1. cubic ZrO2 [Fm-3m]: GGA-PBEsol volumetric mass density 6.302 g/cm^3, average nearest-neighbor distance ⟨dNN⟩ 2.193 angstrom, a-axis length 5.064 angstrom, Zr-site bond length averaged over the 8 nearest neighbours 2.193 angstrom; vs experimental value: density 6.09 g/cm³ (cubic, approximate), a = 5.117 Å (cubic fluorite)
2. amorphous Al38Nb11Te51 oxide: r²SCAN+rVV10 (remark: a learned potential made the glass) gravimetric density 4.686 g/cm^3, tensile modulus 67.299 GPa, mean cationic coordination number ⟨CN⟩ 4.377, average bond length 1.890 angstrom, ΔEf -2.039 eV atom⁻¹